DFT results

crystal	symmetry	system	method	remark	minimum optical phonon frequency ω_min at the Γ point (imaginary modes negative) [1/cm]
CaBeZn2O4	I-42m	-	SevenNet-l3i5 (machine-learned potential)	-	148.6
CrPb4	Im-3m	-	DFT-LDA	not the ground state	-34.62
SrThBr6	R-3	keeping the SrThCl6 lattice	PET-MAD-S 1.6 (machine-learned potential)	-	31.91
BeHgCd2S4	R3m	-	HSE06 hybrid DFT	-	26.70